With r²SCAN+D3(BJ), we obtain for barium disilicide (BaSi2) (space group P6/mmm) a unit cell volume of 74.32 Å³ and a number of formula units Z of 1.
Calculations on Ti2AlN (space group P63/mmc) with r²SCAN-L yield a cell volume V (Z = 2) of 104.4 Å³.
With GGA-PBEsol, we obtain for Al4N2PAs (space group I-42m) a unit cell volume (Z = 2) of 242.4 Å³.
With r²SCAN, we obtain for Sr13La2Cu2Pd2Ti6O35 (space group Cm) a unit-cell volume of 1543 Å³ and a number of formula units Z of 2.
Calculations on LiFe2B2 (space group I4/mmm) with LDA yield a conventional cell volume of 90.36 Å³ and a number of formula units Z of 2.
With r²SCAN+SOC, we obtain for Ti2Ru3AgAl2 (space group P4/mmm) a unit cell volume (8 atoms) of 115.8 Å³ and a volume per atom of 14.48 Å³.
With r²SCAN, we obtain for TaCo3 (space group R-3m) a cell volume V (hexagonal axes, 36 atoms) of 426.2 Å³.
Calculations on MgGa2SiN4 (space group Pmn21) with r²SCAN yield a unit-cell volume of 175.7 Å³, a number of formula units Z of 2 and a volume per atom of 10.98 Å³.